Q: What does r2SCAN+rVV10 give for monoclinic YSb₃Se₆ (space group P2₁/m, No. 11)?
A: The electron DOS mass mde is 0.60 m₀, the effective density of states in the conduction band at 300 K is 1.2e+19 per cm³, the spacing of the two lowest CBs is 0.42 eV, the effective mass of a hole (m*h) is 1.1 m₀, the m*_DOS,h is 1.7 m₀ and the effective density of states in the valence band at 300 K is 5.5e+19 per cm³.

Q: What does DFT (r2SCAN) give for orthorhombic MgRuSn (space group Cmcm, No. 63)?
A: The ΔEf is -0.16 eV/atom.

Task: estimate the hybrid DFT (HSE06) result for tetragonal La₂Ni₄Sb₃P (space group P4̄m2, No. 115).
Answer: computed band gap including spin-orbit coupling 0.00 eV

Q: What does r2SCAN+rVV10 give for a-Sn₁₆.₇Zn₁₁.₄Si₅.₃In₄.₅O₆₂.₁ (remark: a learned potential made the glass; this method failed its lab check; its conductivities tend to be low)?
A: The thermal conductivity (Allen-Feldman, 300 K) is 0.735 W/m-K and the thermal diffusivity at 300 K is 0.301 mm²/s.

Task: estimate the DFT (r2SCAN) result for Mg2Sn3O8 (space group P63mc).
Answer: average on-site force constant of Mg 151 N/m, average on-site force constant of Sn 440 N/m and average on-site force constant of O 219 N/m

Task: estimate the DFT (r2SCAN) result for tetragonal Fe₄Pt₅Zn (space group P4/mmm, No. 123).
Answer: elastic stiffness C11 372 GPa, elastic stiffness C12 99.7 GPa, elastic stiffness C13 171 GPa, elastic stiffness C33 300 GPa, elastic stiffness C44 100 GPa and elastic stiffness C66 52.0 GPa

Q: What does DFT (r2SCAN) give for CaTiO3 (space group Imma)?
A: The bulk-to-shear modulus ratio is 1.84, the longitudinal wave velocity is 9.07 km/s, the transverse elastic wave velocity vt is 5.09 km/s, the vm is 5.67 km/s, the Debye temperature θD is 754 K and the κph,min is 2.1 W/m-K.
Experiment gives CaTiO3 (Pnma) a Debye temperature of 750 K. Experiment gives CaTiO3 (perovskite, Pnma) a longitudinal speed of sound of 8.84 km/s (isotropic aggregate value) and a transverse speed of sound of 5.07 km/s (isotropic aggregate).

Q: What does DFT (PBEsol) give for orthorhombic TiO₂ (titanium(IV) oxide) (space group Pmmn, No. 59)?
A: The minimum optical phonon frequency ω_min at the Γ point (imaginary modes negative) is 100.9 cm^-1.

Task: estimate the DFT (r2SCAN) result for monoclinic MoNi₄Ru (space group C2/m, No. 12).
Answer: avg. Bader vol. (Mo) 12.8 Å³, avg. Bader vol. (Ni) 10.9 Å³ and avg. Bader vol. (Ru) 14.3 Å³

Task: estimate the DFT (r2SCAN) result for the (112̄0) facet of rhombohedral ZnReF₆ (space group R3̄, No. 148) (12.9 Å thin film).
Answer: conduction band minimum below the vacuum level 4.77 eV

Task: estimate the r2SCAN+rVV10 result for tetragonal BaSr₂SbN (space group P4/mmm, No. 123).
Answer: average Bader charge of Ba 1.23 e, average Bader charge of Sr 1.38 e, average Bader charge of Sb -2.01 e and average Bader charge of N -1.98 e

Task: estimate the r2SCAN+rVV10 result for hexagonal LiBaP (space group P6₃/mmc, No. 194) (600 K).
Answer: median mean free path of heat-carrying phonons 24 nm, median phonon group velocity (heat-carrying modes) 2.5 km/s and median lifetime of the phonons responsible for heat conduction 8.2 ps